compound  space group  theory  result
ordered MgS0.4Se0.2Te0.4  R3m  PET-OMat-S (machine-learned potential)  conventional cell volume (hexagonal axes) 843.4 Å³; number of atoms in the cell 30; volume per atom 28.11 Å³
2H-tin disulfide  -  PBE+D3(BJ)  conventional cell volume (3 atoms) 67.28 Å³; volume per atom 22.43 Å³
zinc-blende mercury selenide  F-43m  Stillinger-Weber (force field)  conventional cell volume 225.2 Å³; number of formula units Z 4
Li6Ag3Ta15O44  R-3  r2SCAN  conventional cell volume (hexagonal axes) 2444 Å³; number of formula units Z 3